Bi2TeS2 (R3m)
functional: r2SCAN+rVV10
r2SCAN phonon thermal conductivity in the a direction at 300 K from Boltzmann transport theory: 2.12 W/m-K
b-axis lattice thermal conductivity at 300 K from the Boltzmann transport equation with r2SCAN: 2.12 W/m-K
lattice contribution to the c-axis thermal conductivity at 300 K from Boltzmann transport theory at the r2SCAN level: 0.83 W/m-K
cutoff MFP giving half of the total lattice thermal conductivity at 300 K by the BTE with the r2SCAN meta-GGA: 41.3 nm
r2SCAN-BTE orientationally averaged lattice thermal conductivity at 300 K in the isotopically pure limit: 1.70 W/m-K
proportion of heat-carrying phonon scattering due to four-phonon interactions in an r2SCAN BTE calculation at 300 K: 8.3 %

Mo3Ag2Si5 (P4/nmm)
functional: r²SCAN
heat of formation: -0.16 eV atom⁻¹

CrScK$_{2}$O$_{4}$ (P2/m)
functional: r2SCAN+U
E_above_hull: 23 meV per atom
calculated density: 3.87 g/cc

CeTl$_{2}$LiBr$_{6}$ (P2$_{1}$/c)
functional: r2SCAN+U
⟨q$_{Bader}$⟩(Li): 0.92 e
⟨q$_{Bader}$⟩(Tl): 0.72 e
⟨q$_{Bader}$⟩(Ce): 1.99 e
⟨q$_{Bader}$⟩(Br): -0.72 e